Y6Co2Bi in #71 | r²SCAN | Y 4d orbital occupancy per atom: 2.1 | EF-referenced center of mass of the occupied Y 4d partial DOS: -1.52 eV | Co 3d orbital occupancy per atom: 7.9 | EF-referenced center of mass of the occupied Co 3d partial DOS: -1.82 eV | Bi 6s orbital occupancy per atom: 1.6 | EF-referenced center of mass of the occupied Bi 6s partial DOS: -11.56 eV
RaSn2Cl6 in C2/m | r2SCAN+rVV10 | Sn 5s orbital occupancy per atom: 1.9 | normalized first moment of the occupied Sn 5s projected density of states about the VBM: -4.29 eV | Sn 5p orbital occupancy per atom: 1.4 | Cl 3p orbital occupancy per atom: 5.5 | normalized first moment of the occupied Cl 3p projected density of states about the VBM: -2.21 eV
Rb2CaSn2Se4 in #12 | r2SCAN+rVV10 | Rb 4p orbital occupancy per atom: 6.0 | normalized first moment of the occupied Rb 4p projected density of states about the VBM: -11.94 eV | Sn 5s orbital occupancy per atom: 1.6 | normalized first moment of the occupied Sn 5s projected density of states about the VBM: -6.53 eV | Sn 5p orbital occupancy per atom: 2.1 | Se 4p orbital occupancy per atom: 4.9
Ag5(AsO4)Se in P4/nmm | r²SCAN | Ag 4d orbital occupancy per atom: 9.8 | normalized first moment of the occupied Ag 4d projected density of states about the VBM: -3.16 eV | As 4s orbital occupancy per atom: 0.5 | normalized first moment of the occupied As 4s projected density of states about the VBM: -9.60 eV | As 4p orbital occupancy per atom: 1.2 | normalized first moment of the occupied As 4p projected density of states about the VBM: -6.14 eV
Zn2InTeO6 in C2/c | r²SCAN | Te 5s orbital occupancy per atom: 1.2 | normalized first moment of the occupied Te 5s projected density of states about the VBM: -9.97 eV | Te 5p orbital occupancy per atom: 1.5 | normalized first moment of the occupied Te 5p projected density of states about the VBM: -7.12 eV | O 2p orbital occupancy per atom: 5.0 | normalized first moment of the occupied O 2p projected density of states about the VBM: -4.67 eV
Mg3Au12In in #123 | r²SCAN | Au 5d orbital occupancy per atom: 9.8 | EF-referenced center of mass of the occupied Au 5d partial DOS: -4.82 eV | In 5s orbital occupancy per atom: 1.4 | EF-referenced center of mass of the occupied In 5s partial DOS: -6.11 eV | In 5p orbital occupancy per atom: 2.5 | EF-referenced center of mass of the occupied In 5p partial DOS: -4.20 eV
K2AgNp2Se6 in #2 | r2SCAN+rVV10 | K 3p orbital occupancy per atom: 6.0 | Ag 4d orbital occupancy per atom: 9.8 | Np 6d orbital occupancy per atom: 2.3 | Np 5f orbital occupancy per atom: 3.9 | Se 4p orbital occupancy per atom: 4.6
La4FeOS6 in #186 | r²SCAN | La 5d orbital occupancy per atom: 1.5 | normalized first moment of the occupied La 5d projected density of states about the VBM: -3.25 eV | La 4f orbital occupancy per atom: 0.2 | normalized first moment of the occupied La 4f projected density of states about the VBM: -2.31 eV | Fe 3d orbital occupancy per atom: 6.3 | normalized first moment of the occupied Fe 3d projected density of states about the VBM: -3.11 eV
Ta3Te2 in #139 | r2SCAN+rVV10 | Ta 5d orbital occupancy per atom: 4.1 | EF-referenced center of mass of the occupied Ta 5d partial DOS: -2.71 eV | Te 5s orbital occupancy per atom: 1.8 | EF-referenced center of mass of the occupied Te 5s partial DOS: -12.34 eV | Te 5p orbital occupancy per atom: 4.2 | EF-referenced center of mass of the occupied Te 5p partial DOS: -4.27 eV
Tl3Ca2HgF9 in P-3m1 | r²SCAN | Tl 6s orbital occupancy per atom: 1.9 | normalized first moment of the occupied Tl 6s projected density of states about the VBM: -2.05 eV | Tl 6p orbital occupancy per atom: 0.4 | normalized first moment of the occupied Tl 6p projected density of states about the VBM: -2.22 eV | Hg 5d orbital occupancy per atom: 9.9 | normalized first moment of the occupied Hg 5d projected density of states about the VBM: -3.38 eV
lithium ammonium sulfate in #33 | r²SCAN | N 2p orbital occupancy per atom: 4.2 | normalized first moment of the occupied N 2p projected density of states about the VBM: -7.01 eV | H 1s orbital occupancy per atom: 0.5 | normalized first moment of the occupied H 1s projected density of states about the VBM: -7.16 eV | S 3p orbital occupancy per atom: 1.2 | normalized first moment of the occupied S 3p projected density of states about the VBM: -5.79 eV
Nb12InGa3 in Pmmm | r²SCAN | Nb 4d orbital occupancy per atom: 4.2 | EF-referenced center of mass of the occupied Nb 4d partial DOS: -1.86 eV | In 5s orbital occupancy per atom: 1.0 | EF-referenced center of mass of the occupied In 5s partial DOS: -6.55 eV | In 5p orbital occupancy per atom: 2.3 | EF-referenced center of mass of the occupied In 5p partial DOS: -2.63 eV
CsK2Mn3(P2O7)2Cl in #13 | r2SCAN+U | P 3p orbital occupancy per atom: 1.1 | normalized first moment of the occupied P 3p projected density of states about the VBM: -6.15 eV | O 2p orbital occupancy per atom: 5.1 | normalized first moment of the occupied O 2p projected density of states about the VBM: -3.88 eV | Cl 3p orbital occupancy per atom: 5.7 | normalized first moment of the occupied Cl 3p projected density of states about the VBM: -1.83 eV
Rb2HgPdI6 in #139 | r2SCAN+rVV10 | I 5p orbital occupancy per atom: 5.4 | normalized first moment of the occupied I 5p projected density of states about the VBM: -1.79 eV
Rb2TlYF6 in #14 | r²SCAN | Y 4d orbital occupancy per atom: 1.0 | normalized first moment of the occupied Y 4d projected density of states about the VBM: -2.83 eV | F 2p orbital occupancy per atom: 5.7 | normalized first moment of the occupied F 2p projected density of states about the VBM: -2.27 eV
Cu2Au4Ge in #65 | r²SCAN | Cu 3d orbital occupancy per atom: 9.8 | EF-referenced center of mass of the occupied Cu 3d partial DOS: -2.95 eV | Au 5d orbital occupancy per atom: 9.7 | EF-referenced center of mass of the occupied Au 5d partial DOS: -4.52 eV | Ge 4s orbital occupancy per atom: 1.6 | EF-referenced center of mass of the occupied Ge 4s partial DOS: -9.29 eV
CeNiGa2 in #65 | r²SCAN | Ga 4s orbital occupancy per atom: 1.1 | EF-referenced center of mass of the occupied Ga 4s partial DOS: -6.49 eV | Ga 4p orbital occupancy per atom: 2.2 | EF-referenced center of mass of the occupied Ga 4p partial DOS: -2.48 eV
YAg3Al2 in #65 | r²SCAN | Y 4d orbital occupancy per atom: 2.1 | EF-referenced center of mass of the occupied Y 4d partial DOS: -2.12 eV | Ag 4d orbital occupancy per atom: 9.7 | EF-referenced center of mass of the occupied Ag 4d partial DOS: -5.55 eV | Al 3p orbital occupancy per atom: 2.7 | EF-referenced center of mass of the occupied Al 3p partial DOS: -3.18 eV
YCr2S4 in #74 | r²SCAN | Y 4d orbital occupancy per atom: 1.8 | Cr 3d orbital occupancy per atom: 4.7 | normalized first moment of the occupied Cr 3d projected density of states about the VBM: -2.86 eV | S 3p orbital occupancy per atom: 4.7 | normalized first moment of the occupied S 3p projected density of states about the VBM: -4.07 eV
MnAlGe in Pnma | r²SCAN | Mn 3d orbital occupancy per atom: 5.8 | EF-referenced center of mass of the occupied Mn 3d partial DOS: -2.59 eV | Al 3p orbital occupancy per atom: 2.2 | EF-referenced center of mass of the occupied Al 3p partial DOS: -4.84 eV | Ge 4s orbital occupancy per atom: 1.4 | EF-referenced center of mass of the occupied Ge 4s partial DOS: -8.67 eV
Eu6IO12 in #148 | r²SCAN | O 2p orbital occupancy per atom: 4.8 | EF-referenced center of mass of the occupied O 2p partial DOS: -3.48 eV
K3Lu2As3 in #11 | r2SCAN+rVV10 | K 3p orbital occupancy per atom: 6.0 | normalized first moment of the occupied K 3p projected density of states about the VBM: -14.49 eV | Lu 5d orbital occupancy per atom: 2.0 | Lu 4f orbital occupancy per atom: 14 | normalized first moment of the occupied Lu 4f projected density of states about the VBM: -4.63 eV | As 4s orbital occupancy per atom: 1.6
YSn2Ge in #123 | r²SCAN | Ge 4s orbital occupancy per atom: 1.6 | EF-referenced center of mass of the occupied Ge 4s partial DOS: -8.08 eV | Ge 4p orbital occupancy per atom: 2.6 | EF-referenced center of mass of the occupied Ge 4p partial DOS: -2.93 eV
PuRu3C in #221 | r²SCAN | Pu 6d orbital occupancy per atom: 2.6 | EF-referenced center of mass of the occupied Pu 6d partial DOS: -3.10 eV | Pu 5f orbital occupancy per atom: 5.1 | EF-referenced center of mass of the occupied Pu 5f partial DOS: -1.51 eV | Ru 4d orbital occupancy per atom: 7.0 | EF-referenced center of mass of the occupied Ru 4d partial DOS: -2.73 eV
rubidium fluorosulfite in #11 | r²SCAN | Rb 4p orbital occupancy per atom: 6.0 | normalized first moment of the occupied Rb 4p projected density of states about the VBM: -8.41 eV | S 3p orbital occupancy per atom: 2.1 | normalized first moment of the occupied S 3p projected density of states about the VBM: -4.96 eV | O 2p orbital occupancy per atom: 4.8 | normalized first moment of the occupied O 2p projected density of states about the VBM: -2.86 eV
Na8PbO6 in #148 | r²SCAN | Pb 6s orbital occupancy per atom: 1.2 | normalized first moment of the occupied Pb 6s projected density of states about the VBM: -6.29 eV | Pb 6p orbital occupancy per atom: 1.0 | normalized first moment of the occupied Pb 6p projected density of states about the VBM: -2.22 eV | O 2p orbital occupancy per atom: 5.2 | normalized first moment of the occupied O 2p projected density of states about the VBM: -0.78 eV
EuNpN3 in #74 | r²SCAN | Np 5f orbital occupancy per atom: 3.8 | EF-referenced center of mass of the occupied Np 5f partial DOS: -1.42 eV | N 2p orbital occupancy per atom: 3.7 | EF-referenced center of mass of the occupied N 2p partial DOS: -2.32 eV
HfRhPdCu in #216 | r²SCAN | Cu 3d orbital occupancy per atom: 9.7 | EF-referenced center of mass of the occupied Cu 3d partial DOS: -2.74 eV
Mo2Fe3Co in P63/mmc | r²SCAN | Mo 4d orbital occupancy per atom: 5.4 | EF-referenced center of mass of the occupied Mo 4d partial DOS: -2.41 eV | Fe 3d orbital occupancy per atom: 6.7 | EF-referenced center of mass of the occupied Fe 3d partial DOS: -2.86 eV | Co 3d orbital occupancy per atom: 7.7 | EF-referenced center of mass of the occupied Co 3d partial DOS: -2.82 eV
Li2RuO4 in #91 | r²SCAN | Ru 4d orbital occupancy per atom: 5.4 | EF-referenced center of mass of the occupied Ru 4d partial DOS: -5.06 eV | O 2p orbital occupancy per atom: 4.9 | EF-referenced center of mass of the occupied O 2p partial DOS: -3.30 eV
La2YGa4 in #71 | r²SCAN | La 5d orbital occupancy per atom: 2.1 | EF-referenced center of mass of the occupied La 5d partial DOS: -1.47 eV | La 4f orbital occupancy per atom: 0.1 | EF-referenced center of mass of the occupied La 4f partial DOS: -1.07 eV | Y 4d orbital occupancy per atom: 1.8 | EF-referenced center of mass of the occupied Y 4d partial DOS: -1.69 eV
Sc2Ru3Si5 in #72 | r²SCAN | Sc 3d orbital occupancy per atom: 1.8 | EF-referenced center of mass of the occupied Sc 3d partial DOS: -2.39 eV | Ru 4d orbital occupancy per atom: 7.6 | EF-referenced center of mass of the occupied Ru 4d partial DOS: -3.09 eV | Si 3p orbital occupancy per atom: 2.8 | EF-referenced center of mass of the occupied Si 3p partial DOS: -4.23 eV